Calculated properties

| formula | space group | theory | V/N [Å^3/atom] |
|---|---|---|---|
| Ni2TiMg | #225 | r²SCAN | 13.3 |